r²SCAN shifted to the HSE06 gap gives Li2CuTaS4 [Pmn21] an energy at which direct absorption first reaches 1 per micrometre of 2.85 eV, a calculated absorption onset energy minus bandgap of 0.09 eV, an energy at which direct absorption first reaches 10 per micrometre of 2.92 eV, an α_dir(589 nm) of 0.00 per μm and a photovoltaic efficiency limit of a 0.5 μm film from direct optical transitions of 6.3 %.
PBE0 predicts that Ba₇O₁₆Sr [I4̄2m] has a calculated E_g of 4.63 eV.